First-principles data

| compound | symmetry | case | experiment | method | remark | result |
|---|---|---|---|---|---|---|
| Cu2In | Cmcm | - | Cu2In (η, P63/mmc): formation enthalpy = -0.0829 eV/atom | PBEsol | - | heat of formation 0.02 eV per atom |
| tetragonal CoMn2V | No. 123 | - | - | r²SCAN | - | calculated energy gap 0.00 eV |
| Cd3Zn2Se2Te3 | R3m | +6.75% shear strain between [1-100] and [0001] | - | HSE06 | - | calculated energy gap 1.18 eV |
| FeRh2Pt | P4/mmm | - | - | r²SCAN | - | 3d-projected local density of states at the Fermi level per eV per iron atom 0.25; 4d-projected local density of states at the Fermi level per eV per rhodium atom 0.69; 5d-projected local density of states at the Fermi level per eV per platinum atom 0.39 |
| Sr2Ca2Mg2P2BiSb | Cm | - | - | HSE06 | - | bulk modulus B 41 GPa |
| orthorhombic GaIrRuY2 | No. 44 | - | - | r²SCAN | - | bulk modulus B 126 GPa |
| orthorhombic Rh5Sc2Ge | No. 55 | - | - | r²SCAN | - | unscreened free-electron (Drude) plasma energy 3.18 eV; lowest principal unscreened plasma frequency 2.69 eV; lowest volume plasmon energy E_p 11.28 eV; solar energy absorption of an opaque layer 43 %; VLT (10 nm film) 17 %; hyperbolic bandwidth 0.00 eV |
| In2PbP2 | P63/mmc | (10-11) surface | - | r2SCAN+rVV10 | - | surface energy per unit area 0.72 J m⁻² |
| rhombohedral Ag2YNaCl6 | No. 146 | at 6 GPa | - | HSE06 | - | average electron effective mass 0.43 m0 |
| monoclinic ZnPt8Mn2 | No. 12 | - | - | r²SCAN | - | average atomic basin volume of manganese from Bader analysis 9.8 Å3; average atomic basin volume of platinum from Bader analysis 16.8 Å3; average atomic basin volume of zinc from Bader analysis 10.1 Å3 |
| rhombohedral PaHSe2 | No. 160 | - | - | r2SCAN+rVV10 | - | hole eff. mass (ab plane) 4.2 m0; hole effective mass along the c axis 0.48 m0 |
| SrSc4Ag5 | P4/mmm | - | - | r²SCAN | - | elastic shear modulus 28.1 GPa; modulus of elasticity 74.6 GPa; Poisson's ratio ν 0.33; crystal density 6.24 g/cm³; bulk modulus under hydrostatic loading 72.0 GPa; A^U 0.38 |
| cubic AlLiCs2Cl6 | No. 225 | ε_biax = +0.75% in the (111) plane | - | r²SCAN | - | lowest zone-center optical phonon frequency (negative if imaginary) 51.25 cm^-1 |
| orthorhombic Zn2Au8Si | No. 71 | - | - | r²SCAN | - | average atomic basin volume of gold from Bader analysis 19.3 Å3; average atomic basin volume of zinc from Bader analysis 11.5 Å3; average atomic basin volume of silicon from Bader analysis 10.2 Å3 |
| Ibam V6Si5(010) on Pnma Ca2Ge(001) | - | - | - | r2SCAN+rVV10 with HSE06 band edges | this method failed a lab check: a barrier's change between two metals on one substrate | φ_Bn 0.679 eV; φ_Bp 0.0159 eV |
| orthorhombic Cr2TbKO8 | No. 19 | - | - | r²SCAN | - | atomic volume 14.7 A^3/atom |
| monoclinic V2Gd2O7 | No. 5 | - | - | r2SCAN+U | - | average vanadium spin moment with its induced spin polarisation included 1 μ_B |
| tetragonal Ag5Hf | No. 123 | - | - | HISS | - | calculated energy gap 0.00 eV |
| tetragonal CuPdNb3 | No. 107 | - | - | r²SCAN | - | principal component of the electric field gradient at the palladium site -1.74 ×10²¹ V/m²; EFG asymmetry parameter η at the Pd site 0.00; modulus of the palladium nuclear quadrupole coupling e²Qq/h 27.8 MHz; highest-frequency Pd NQR line 8.34 MHz; principal component of the electric field gradient at the copper site -0.51 ×10²¹ V/m²; EFG asymmetry parameter η at the Cu site 0.00 |
| Na2PtH6 | Fm-3m | interstitial Pt | - | r2SCAN with HSE06 band edges | - | ZPL energy for electron capture by the +2 charge state 2.63 eV; relaxation energy for electron capture in charge state +2 0.41 eV; average vibrational quantum for electron capture by a centre of charge +2 136 meV; classical barrier for electron capture by multiphonon emission at a center of charge +2 3.00 eV; photoluminescence peak energy for radiative recombination of a conduction-band electron with the defect in charge state +2 2.22 eV |
| monoclinic ZnSrPoO5 | No. 15 | - | - | r²SCAN | - | E_above_hull 18 meV/atom; E_coh 4.10 eV per atom; crystal density 6.23 g/cm³; spin-orbit-corrected formation energy per atom -1.549 eV per atom |
| zinc-blende SnGe | - | - | - | PBEsol | - | atomic volume 28.5 A^3/atom |
| trigonal BiNaRbF6 | No. 163 | - | - | r²SCAN | - | mean net atomic charge of Rb from Bader analysis 0.94 e; mean net atomic charge of Na from Bader analysis 0.91 e; mean net atomic charge of Bi from Bader analysis 2.53 e; mean net atomic charge of F from Bader analysis -0.73 e |
| rhombohedral FrNiC2O6 | No. 148 | - | - | r2SCAN+U | - | spontaneous magnetization 0.081 T; DOS spin polarization at E_F 100 % |
| monoclinic Al2Ag2Te3Se | No. 5 | - | - | r2SCAN+rVV10 | - | atomic volume 28.7 A^3/atom |
| rhombohedral Hf3MnSe8 | No. 166 | - | - | r2SCAN+rVV10 | - | elastic stiffness constant C11 107 GPa; elastic stiffness constant C12 27.0 GPa; elastic stiffness constant C13 12.7 GPa; elastic stiffness constant C33 32.2 GPa; elastic stiffness constant C44 5.5 GPa; elastic stiffness constant C14 0.8 GPa |
| tetragonal ZnCaF4 | No. 88 | V_Ca center, growth conditions giving the lowest defect formation energy | - | r2SCAN with HSE06 band edges | - | formation energy at the VBM for charge state 0 4.39 eV; formation energy at the VBM for charge state -1 5.69 eV; formation energy at the VBM for charge state -2 6.67 eV |
| monoclinic Sn2Cd2As3P | No. 5 | - | - | HSE06 | - | calculated energy gap 0.51 eV |
| Ti4C3N | Cmmm | - | - | LDA | - | atomic volume 9.5 A^3/atom |
| tetragonal MgKP | No. 129 | at a temperature of 300 K | - | r²SCAN | - | frequency at which the normalised accumulated lattice thermal conductivity reaches 50% 70 cm^-1; frequency at which the normalised accumulated lattice thermal conductivity reaches 90% 214 cm^-1 |
| orthorhombic NiPt2Ge | No. 69 | - | - | HSE06+SOC | - | σ_cc/τ at zero doping and T = 300 K 63 ×10¹⁸ per Ω m s; σ_cc/τ at zero doping and T = 600 K 68 ×10¹⁸ per Ω m s; σ_cc/τ at zero doping and T = 900 K 75 ×10¹⁸ per Ω m s |
| orthorhombic BaAsF5 | No. 57 | - | - | r²SCAN | - | frequency of the most intense Raman mode 571 cm^-1; percentage contribution of the strongest mode to the total integrated Raman intensity 24; scattering efficiency of the strongest Raman line 37 ×10⁻⁹ per cm per sr; Raman scattering efficiency dS/dΩ summed over all modes 150 ×10⁻⁹ per cm per sr; Tr(ε_∞)/3 2.39 |